{"formula": "Mg2CuIn", "sg": "No. 65", "xc": "PET-OMat-S (machine-learned potential)", "unit-cell volume [Å³]": 155.1, "number of atoms in the cell": 8}
{"formula": "Ta3Nb3Pt2", "sg": "No. 25", "xc": "DFT-PBEsol", "unit-cell volume [Å³]": 135.3, "number of atoms in the cell": 8, "volume per atom [Å³]": 16.91}
{"formula": "TaWIr10", "sg": "No. 12", "xc": "DFT-r2SCAN", "unit-cell volume [Å³]": 348.9, "number of formula units Z": 2}
{"formula": "Ba2SbH", "sg": "No. 129", "xc": "DFT (LDA)", "unit-cell volume [Å³]": 237.7, "number of atoms in the cell": 8}
{"formula": "zinc-blende cadmium selenide", "xc": "DFT (LDA)", "unit-cell volume (Z = 4) [Å³]": 221.9}
{"formula": "L12 MnNi3", "sg": "No. 221", "xc": "DFT-r2SCAN", "unit-cell volume [Å³]": 44.68, "number of formula units Z": 1, "volume per atom [Å³]": 11.17}
{"formula": "TiMo2", "sg": "No. 227", "xc": "EAM (force field)", "unit-cell volume [Å³]": 421.9, "number of formula units Z": 8}
{"formula": "TaTe", "sg": "No. 160", "xc": "DFT-r2SCAN", "unit-cell volume (hexagonal axes, Z = 6) [Å³]": 305.0}
{"formula": "Ca5MgTe5S", "sg": "No. 8", "xc": "DFT-r2SCAN", "unit-cell volume (24 atoms) [Å³]": 722.6}
{"formula": "BaTi5O11 (barium pentatitanate)", "sg": "No. 14", "xc": "DFT-r2SCAN", "unit-cell volume [Å³]": 806.5, "number of formula units Z": 4, "volume per atom [Å³]": 11.86}
{"formula": "Sr2RuNbO6", "sg": "No. 87", "xc": "PBEsol+D3(BJ)-ATM", "unit-cell volume (Z = 2) [Å³]": 243.0}
{"formula": "NiGe (nickel germanide)", "sg": "No. 129", "xc": "PET-OMat-S (machine-learned potential)", "unit-cell volume (4 atoms) [Å³]": 53.02}